C2H6O2S [Cmcm] / r2SCAN+rVV10 / energy above hull: 149 meV/atom / cohesive energy: 3.96 eV/atom / density: 1.59 g/cm³